Calculated properties

According to DFT-r2SCAN, BaSn2 in P-3m1 has a S_vib at 50 K of 28.5 J/(mol K), a S_vib at 100 K of 65.7 J/(mol K), a S_vib at 200 K of 113.1 J/(mol K), a S_vib at 298 K of 141.9 J/(mol K), a S_vib at 600 K of 193.8 J/(mol K) and a S_vib at 1000 K of 231.9 J/(mol K).